Simulation summary

When F₄La₂S (P4₂/mnm) is calculated with r2SCAN meta-GGA, the highest polar longitudinal frequency is 403 cm-1.

We ran r2SCAN meta-GGA on YRu2Ga2C (P4/mmm) and found that its width of hyperbolic range is 0.00 eV and its mean interband ε2 from 800 to 2500 nm is 32.

We ran r2SCAN meta-GGA on LaTiAlGe₂ (lanthanum titanium aluminum germanide) (I-4m2) and found that its interband ε2 (3 eV) is 15 and its interband ε2 (5 eV) is 12.

When MgFe₂PaO₆ (magnesium iron protactinium oxide) (R3) is calculated with r²SCAN+U, the net spin moment (with spin-orbit coupling) is 1.00 μB per formula unit.

We ran HSE06 hybrid DFT on orthorhombic Ag₂CrO₄ and found that its calculated least direct gap is 2.49 eV.

When Cl₂O (I4₁/amd) is calculated with HSE06+D3(BJ), the lowest optical phonon at the zone centre (negative if imaginary) is 54.76 cm⁻¹.

We ran r²SCAN+U on B₂Ni₅O₁₀Sn (Pnma) and found that its rms displacement along one axis at 0 K (Ni) is 0.038 Å, its rms displacement along one axis at 0 K (Sn) is 0.030 Å, its rms displacement along one axis at 0 K (B) is 0.050 Å and its rms displacement along one axis at 0 K (O) is 0.052 Å.

When Hf₂Co₂Ga intermetallic (P4/mbm) is calculated with r2SCAN meta-GGA, the mean field temperature is 648 K and the Curie Weiss temperature is 379 K.

When non-crystalline Se₀.₄₃Ge₀.₃₄Si₀.₂₃ is calculated with r²SCAN+rVV10 (remark: a learned potential made the glass), the density is 4.15 g/cm³.

When V₂Al intermetallic (Fmmm) is calculated with RPA@r²SCAN, the energy of formation is -0.2 eV/atom.

When Cd₂SSe (P-4m2) is calculated with r²SCAN+rVV10, the quadrupole coupling size (S) is 2.32 MHz and the highest NQR line (S) is 1.16 MHz.

When Cs₃FS (Pm-3m) (fixed Rb₃SF cell) is calculated with GW (G₀W₀@r²SCAN), the calculated band gap is 4.4 eV.

We ran r2SCAN meta-GGA on Y₂RhCu intermetallic (P4/mmm) and found that its resistivity times mean free path along worst axis is 10.3 ×10⁻¹⁶ Ω m².

We ran r2SCAN meta-GGA on LaScGa₄ intermetallic (P6/mmm) and found that its nearest neighbours (Ga–Ga) is 2.52 Å, its nearest neighbours (Sc–Ga) is 2.98 Å and its nearest neighbours (La–Ga) is 3.28 Å.

When p-type carriers in Ag₂F₆Si (C2/m) is calculated with r²SCAN with spin–orbit coupling (remark: The holes are so heavy that they may hop rather than move in bands, which the calculation assumes), the Seebeck coefficient at 300 K (doping 1e+18 per cm³) is 837 μV/K, the Seebeck coefficient at 300 K (doping 1e+19 per cm³) is 639 μV/K, the Seebeck coefficient at 300 K (doping 1e+20 per cm³) is 441 μV/K and the Seebeck coefficient at 300 K (doping 1e+21 per cm³) is 250 μV/K.

When Sc₃RuPt₂Ga₃ intermetallic (P-62m) is calculated with r2SCAN meta-GGA, the phonon-limited resistivity at 300 K is 56 μΩ cm.

When NiRu₃Al₄ intermetallic (P4/mmm) is calculated with DFT-LDA, the volume is 13 Å³/atom.

When fluorine substituting for oxygen in Mo₂O₁₁P₂ (Pnma) (4c position, (x, y, z) = (0.05, 0.25, 0.08), growth chemical potentials minimizing the defect's E_form) is calculated with r²SCAN with HSE06 band edges, the formation energy with Fermi level at valence band top (charge +1) is -2.30 eV and the formation energy with Fermi level at valence band top (charge 0) is 0.47 eV.

We ran r2SCAN meta-GGA on the (110) surface of G-phase Ni₁₆Si₇V₆ and found that its surface energy is 2.2 J/m2.

When I-42d SiO2(001) on Fm-3m MgO(100) is calculated with r²SCAN+rVV10 with HSE06 band edges, the valence offset (film less substrate) is -1.52 eV and the conduction offset (film less substrate) is -0.39 eV.

When ZrNi₂Si₂/AlP(110) is calculated with r²SCAN with HSE06 band edges (remark: this method failed its lab check), the electron barrier is 0.61 eV and the hole barrier is 1.65 eV.

When half-Heusler BiRhZr (biaxial ε∥ = -2%, (001) plane) is calculated with MACE-MPA-0+D3(BJ) (machine-learned potential), the volume is 21 Å³/atom.

We ran r2SCAN meta-GGA on GePrSi (Imma) (remark: doubtful: it relaxed to a cell whose proportions differ from the given one's by over 8%) and found that its net moment is 0.8 μB/atom.

When Ca₃Ce₂ZrN₆ (calcium cerium zirconium nitride) (C2/m) is calculated with r2SCAN meta-GGA, the mean on site force constant (Ca) is 122 N/m, the mean on site force constant (Ce) is 255 N/m, the mean on site force constant (Zr) is 229 N/m and the mean on site force constant (N) is 125 N/m.

When K₄Na₂O₆Te (P2₁/c) is calculated with r2SCAN meta-GGA, the elastic constant (C46) is -5.9 GPa.

We ran HSE06 with spin–orbit coupling on electrons in Ca2YNbO6 (P21/c) and found that its highest power factor over relaxation time (300 K) is 19 ×10¹⁰ W/(m K² s), its highest power factor over relaxation time (600 K) is 42 ×10¹⁰ W/(m K² s) and its highest power factor over relaxation time (900 K) is 56 ×10¹⁰ W/(m K² s).

When LaRh₃Zn₂ intermetallic (P6/mmm) is calculated with r2SCAN meta-GGA, the field gradient Vzz (Zn) is -7.50 ×10²¹ V/m², the field gradient's asymmetry (Zn) is 0.00, the quadrupole coupling size (Zn) is 22.1 MHz and the highest NQR line (Zn) is 6.63 MHz.

When LaY₂PuO₈ (lanthanum yttrium plutonium oxide) (Cmmm) is calculated with r2SCAN meta-GGA, the distance to the next valence band of its spin is 0.66 eV.

When electron transport in body-centered cubic Ag₃O₄P is calculated with HSE06 with spin–orbit coupling, the highest power factor over relaxation time (300 K) is 2.7 ×10¹⁰ W/(m K² s), the highest power factor over relaxation time (600 K) is 7.4 ×10¹⁰ W/(m K² s) and the highest power factor over relaxation time (900 K) is 13 ×10¹⁰ W/(m K² s).

When the (010) surface of Ca₂RuO₄ (calcium ruthenium oxide) (Pbca) (top layer O, then Ca, from the bulk band edges) is calculated with HSE06 hybrid DFT, the surface ionization energy is 5.2 eV.

When SrAg6Ge2 (P4/mmm) is calculated with r2SCAN meta-GGA, the energy of formation is -0.2 eV/atom.

When Mg3Ni6Si2 (Im-3m) is calculated with r2SCAN meta-GGA, the reflectance (450 nm) is 57 %, the reflectance (550 nm) is 57 %, the reflectance (633 nm) is 62 % and the reflectance (650 nm) is 62 %.